Calculated properties

At the r2SCAN level, Ag<sub>2</sub>Au<sub>3</sub> [I4/mmm] shows a hull distance of 6 meV/atom, an E<sub>coh</sub> of 3.27 eV per atom, a Fermi-level density of states of 0.26 per eV per atom, a bare electronic specific heat coefficient γ of 3.05 mJ/(mol K²), a ρ of 15.4 g/cc and a SOC-corrected formation energy of -0.063 eV per atom. At the r2SCAN level, FeNi<sub>6</sub>Al<sub>3</sub> [P2<sub>1</sub>/m] shows a hull distance of 68 meV/atom, an E<sub>coh</sub> of 4.74 eV per atom, a Fermi-level density of states of 0.59 per eV per atom, a bare electronic specific heat coefficient γ of 13.9 mJ/(mol K²) and a ρ of 7.11 g/cc. At the r2SCAN level, AgAu<sub>2</sub>Sn<sub>4</sub> [C2/m] shows a hull distance of 42 meV/atom, an E<sub>coh</sub> of 3.29 eV per atom, a Fermi-level density of states of 0.35 per eV per atom, a bare electronic specific heat coefficient γ of 5.74 mJ/(mol K²), a ρ of 9.57 g/cc and a SOC-corrected formation energy of -0.049 eV per atom. At the r2SCAN level, YCo<sub>3</sub>Ga<sub>2</sub> [P6/mmm] shows a hull distance of 76 meV/atom, an E<sub>coh</sub> of 4.31 eV per atom, a Fermi-level density of states of 0.56 per eV per atom, a bare electronic specific heat coefficient γ of 7.92 mJ/(mol K²) and a ρ of 7.57 g/cc. According to r2SCAN, ordered TiGe<sub>0.25</sub>Si<sub>1.75</sub> [P-1] has a hull distance of 21 meV/atom, an E<sub>coh</sub> of 5.13 eV per atom, a Fermi-level density of states of 0.23 per eV per atom, a bare electronic specific heat coefficient γ of 1.62 mJ/(mol K²) and a ρ of 4.42 g/cc. At the r2SCAN level, YbNiGe<sub>2</sub> [Immm] shows a hull distance of 19 meV/atom, an E<sub>coh</sub> of 4.24 eV per atom, a Fermi-level density of states of 0.62 per eV per atom, a bare electronic specific heat coefficient γ of 5.80 mJ/(mol K²), a ρ of 9.01 g/cc and a SOC-corrected formation energy of -0.650 eV per atom. According to r2SCAN, thiospinel CuCr<sub>2</sub>S<sub>4</sub> has a hull distance of 0.0 meV/atom, an E<sub>coh</sub> of 4.13 eV per atom, a Fermi-level density of states of 0.28 per eV per atom, a bare electronic specific heat coefficient γ of 4.69 mJ/(mol K²) and a ρ of 4.13 g/cc. According to r2SCAN, Ga<sub>4</sub>Sn [C2/m] has a hull distance of 107 meV/atom, an E<sub>coh</sub> of 2.82 eV per atom, a Fermi-level density of states of 0.31 per eV per atom, a bare electronic specific heat coefficient γ of 3.60 mJ/(mol K²), a ρ of 6.21 g/cc and a SOC-corrected formation energy of 0.109 eV per atom. At the r2SCAN level, Pd<sub>7</sub>InSi<sub>2</sub> [I4/mmm] shows a hull distance of 1 meV/atom, an E<sub>coh</sub> of 4.68 eV per atom, a Fermi-level density of states of 0.29 per eV per atom, a bare electronic specific heat coefficient γ of 6.8 mJ/(mol K²) and a ρ of 9.79 g/cc. According to r2SCAN, Ca<sub>8</sub>Rh<sub>3</sub>Pt<sub>2</sub> [Cmmm] has a hull distance of 79 meV/atom, an E<sub>coh</sub> of 3.92 eV per atom, a Fermi-level density of states of 0.60 per eV per atom, a bare electronic specific heat coefficient γ of 18.3 mJ/(mol K²), a ρ of 5.17 g/cc and a SOC-corrected formation energy of -0.486 eV per atom. At the r2SCAN level, Cr<sub>2</sub>Fe<sub>5</sub>SiB<sub>2</sub> [P4/mbm] shows a hull distance of 165 meV/atom, an E<sub>coh</sub> of 4.83 eV per atom, a Fermi-level density of states of 0.41 per eV per atom, a bare electronic specific heat coefficient γ of 9.8 mJ/(mol K²) and a ρ of 7.24 g/cc. At the r2SCAN level, IrGa<sub>2</sub>Ge [Cmcm] shows a hull distance of 137 meV/atom, an E<sub>coh</sub> of 4.41 eV per atom, a Fermi-level density of states of 0.26 per eV per atom, a bare electronic specific heat coefficient γ of 2.44 mJ/(mol K²), a ρ of 10.28 g/cc and a SOC-corrected formation energy of -0.232 eV per atom. According to r2SCAN, YScAgAu [F-43m] has a hull distance of 45 meV/atom, an E<sub>coh</sub> of 4.19 eV per atom, a Fermi-level density of states of 0.62 per eV per atom, a bare electronic specific heat coefficient γ of 5.84 mJ/(mol K²), a ρ of 8.46 g/cc and a SOC-corrected formation energy of -0.601 eV per atom. According to r2SCAN, ZrFeAl<sub>3</sub> [Pnma] has a hull distance of 144 meV/atom, an E<sub>coh</sub> of 4.56 eV per atom, a Fermi-level density of states of 0.40 per eV per atom, a bare electronic specific heat coefficient γ of 4.75 mJ/(mol K²) and a ρ of 4.62 g/cc. According to r2SCAN, ZrFeNi [Imma] has a hull distance of 79 meV/atom, an E<sub>coh</sub> of 5.25 eV per atom, a Fermi-level density of states of 0.91 per eV per atom, a bare electronic specific heat coefficient γ of 6.42 mJ/(mol K²) and a ρ of 7.93 g/cc. According to r2SCAN, MgFePd<sub>6</sub> [P4/mmm] has a hull distance of 7 meV/atom, an E<sub>coh</sub> of 4.18 eV per atom, a Fermi-level density of states of 0.78 per eV per atom, a bare electronic specific heat coefficient γ of 14.64 mJ/(mol K²) and a ρ of 10.1 g/cc. According to r2SCAN, Sc6ZnTe2 [P-62m] has a hull distance of 12 meV/atom, an E<sub>coh</sub> of 4.06 eV per atom, a Fermi-level density of states of 0.98 per eV per atom, a bare electronic specific heat coefficient γ of 20.70 mJ/(mol K²), a ρ of 4.88 g/cc and a SOC-corrected formation energy of -0.698 eV per atom. At the r2SCAN level, Ti<sub>5</sub>AuAl<sub>2</sub> [I4/mmm] shows a hull distance of 65 meV/atom, an E<sub>coh</sub> of 4.61 eV per atom, a Fermi-level density of states of 0.69 per eV per atom, a bare electronic specific heat coefficient γ of 12.96 mJ/(mol K²), a ρ of 6.14 g/cc and a SOC-corrected formation energy of -0.368 eV per atom. According to r2SCAN, ErRu2P2 [I4/mmm] has a hull distance of 0.0 meV/atom, a Fermi-level density of states of 0.36 per eV per atom, a bare electronic specific heat coefficient γ of 4.20 mJ/(mol K²) and a ρ of 9.37 g/cc. At the r2SCAN level, NiCoSe6 [P-1] shows a hull distance of 104 meV/atom, an E<sub>coh</sub> of 3.21 eV per atom, a Fermi-level density of states of 0.11 per eV per atom, a bare electronic specific heat coefficient γ of 2.08 mJ/(mol K²) and a ρ of 6.20 g/cc. At the r2SCAN level, Mn3Fe13 [Amm2] shows a hull distance of 76 meV/atom, an E<sub>coh</sub> of 4.32 eV per atom, a Fermi-level density of states of 0.73 per eV per atom, a bare electronic specific heat coefficient γ of 27.4 mJ/(mol K²) and a ρ of 7.65 g/cc. At the r2SCAN level, Lu<sub>4</sub>Zn<sub>5</sub>Ge<sub>6</sub> [Cmc2<sub>1</sub>] shows a hull distance of 0.0 meV/atom, an E<sub>coh</sub> of 3.75 eV per atom, a Fermi-level density of states of 0.07 per eV per atom, a bare electronic specific heat coefficient γ of 2.6 mJ/(mol K²) and a ρ of 8.54 g/cc. According to r2SCAN, Ba<sub>2</sub>BiO<sub>4</sub> [I4/mmm] has a hull distance of 8 meV/atom, an E<sub>coh</sub> of 4.76 eV per atom, a Fermi-level density of states of 0.11 per eV per atom, a bare electronic specific heat coefficient γ of 1.75 mJ/(mol K²), a ρ of 7.08 g/cc and a SOC-corrected formation energy of -2.157 eV per atom. At the r2SCAN level, Zr<sub>4</sub>CoAu [P4/mcc] shows a hull distance of 67 meV/atom, an E<sub>coh</sub> of 5.44 eV per atom, a Fermi-level density of states of 0.97 per eV per atom, a bare electronic specific heat coefficient γ of 13.74 mJ/(mol K²), a ρ of 8.67 g/cc and a SOC-corrected formation energy of -0.307 eV per atom.